Calculated properties

Crystal  Symmetry  Theory  Result
alpha-W2C  P-3m1  LAK  volume of the conventional unit cell 38.37 Å³; number of formula units Z 1
As2TeSe2  #12  r²SCAN  conventional cell volume 552.0 Å³; number of atoms in the cell 20
RbNa2SbO4  #23  MACE-MPA-0 (machine-learned potential)  unit cell volume 286.5 Å³; number of formula units Z 2
Sr2C3  Pnnm  PBEsol+D3(BJ)  volume of the unit cell (10 atoms) 190.5 Å³
Sr3Al2Cd4  C2/m  HSE06  unit cell volume (18 atoms) 515.6 Å³
tetragonal CsAuCl3 perovskite  I4/mmm  vdW-DF-cx  unit-cell volume 584.6 Å³; number of atoms in the cell 20
Sc4SbTe3  #194  r²SCAN  unit-cell volume 410.7 Å³; number of formula units Z 2
TiS2  P42/nmc  HSE06+D3(BJ)  unit-cell volume (6 atoms) 136.0 Å³; volume per atom 22.66 Å³
NaSb  #14  r2SCANh  unit cell volume 475.4 Å³; number of atoms in the cell 16
RbH2I3O9  P1  r2SCAN+rVV10  cell volume (30 atoms) 432.9 Å³
Co5Pd2Ni  R3m  EAM (force field)  unit cell volume (hexagonal axes, 24 atoms) 294.2 Å³
thorium germanate  #215  r²SCAN  unit cell volume (6 atoms) 93.06 Å³; volume per atom 15.51 Å³
YPt2Cu3  #44  HSE06  unit-cell volume (Z = 2) 191.7 Å³
Co5AlCu  #107  MACE-MPA-0 (machine-learned potential)  cell volume V 159.8 Å³; number of atoms in the cell 14
ordered In0.5Al0.5Ge  #123  r2SCAN-L  conventional cell volume 82.60 Å³; number of atoms in the cell 4
IrPt  I41/amd  SevenNet-0 (machine-learned potential)  cell volume (Z = 4) 121.6 Å³; volume per atom 15.19 Å³